HSE06 hybrid DFT gives K4VCl6 (P4/mnc) a calculated direct gap Eg^dir of 4.32 eV. r2SCAN+rVV10 with HSE06 band edges gives a β-W(111) contact to hexagonal InN(0001)A (remark: this method failed a lab check: a barrier's change between two metals on one substrate) a barrier height ΦBn of -0.842 eV and a barrier height ΦBp of 1.53 eV. PET-OMAD-S (machine-learned potential) predicts that Ge8SiC (Imm2) (-2.4% biaxial strain in the (001) plane) has a lowest zone-center optical phonon frequency (negative if imaginary) of 55.54 cm^-1. r2SCAN meta-GGA gives FeCo3 (Fm-3m, no. 225) a mean Fe Bader volume of 10.7 Å^3 and a mean Co Bader volume of 11.3 Å^3. DFT (PBEsol) gives YScIn2N4 (I-4m2, no. 119) an E_f of -0.88 eV per atom. HSE06 hybrid DFT gives CuZn2Ga (P63/mmc, no. 194) a calculated energy gap of 0.00 eV. r2SCAN+rVV10 gives Na3La2NpS6 (C2/m, no. 12) a volume per atom of 24.6 Å3/atom. r2SCAN meta-GGA predicts that a (001) slab of TmPd2Si2 (I4/mmm, no. 139) (Tm-terminated, with Si beneath and, on the other side, Si-terminated, with 2 Pd beneath) has a mean E_surf of 1.81 J/m² and an average isotropic surface stress (positive = tensile) of 0.1 N/m. r2SCAN, against HSE06's band edges gives H at an interstitial site in Cs2LiCl3 (Cmcm, no. 63) a donor depth below Ec of 2.65 eV, a trap depth of the deepest defect level, relative to the nearest band edge of 2.65 eV, an acceptor ionization energy of 3.88 eV and a H⁺ interstitial formation energy at the valence band edge of -1.19 eV. r2SCAN meta-GGA gives In2GaAlPAs3 (Fmm2, no. 42) a volume per atom of 24.8 Å3/atom. r2SCAN meta-GGA predicts that Ca2Au3Zn4In (P-4m2, no. 115) has a product of resistivity and electron mean free path along the least favourable axis of 26.1 ×10⁻¹⁶ Ω m². HSE06 + spin-orbit coupling predicts that CsAgCl3 (I4/mmm) has an undoped thermopower at 300 K with ∇T along a of -8 μV K⁻¹, an undoped thermopower at 600 K with ∇T along a of -15 μV K⁻¹, an undoped thermopower at 900 K with ∇T along a of -18 μV K⁻¹, an intrinsic c-axis thermopower at 300 K of 7 μV K⁻¹, an intrinsic c-axis thermopower at 600 K of 11 μV K⁻¹ and an intrinsic c-axis thermopower at 900 K of 14 μV K⁻¹. HSE06 hybrid DFT gives SrB4O6F2 (P-1) a high-frequency dielectric constant of 2.20, an optical refractive index of 1.48, a refractive index anisotropy (Δn) of 0.125, a normal-incidence reflectivity from ε∞ of 0.038 and an electronic part of the polarisability (αel) of 10.9 Å³ per formula unit. r2SCAN meta-GGA predicts that MgGaN (P4/nmm, no. 129) has an elastic stiffness constant C11 of 216 GPa, an elastic stiffness constant C12 of 41.5 GPa, an elastic stiffness constant C13 of 61.1 GPa, an elastic stiffness constant C33 of 293 GPa, an elastic stiffness constant C44 of 96.2 GPa and an elastic stiffness constant C66 of 37.0 GPa. r2SCAN meta-GGA gives Co2TiGe (Fm-3m, no. 225) a volume per atom of 12.2 Å3/atom. r2SCAN meta-GGA gives W dopant on the interfacial Mo site of the MoSi2(110)/Si(001) contact (2D concentration of 1.12×10¹⁴ atoms per cm²) (remark: an idealized interface; this method failed its lab check) an energy of an interstitial in Si away from the interface, relative to the main interface site of 4.27 eV, a dopant energy on the Mo lattice site in the second MoSi2 atomic layer from the interface, relative to the primary interface site of 0.00 eV and an energy at the Mo site in bulk MoSi2 relative to the main interface site of 0.03 eV.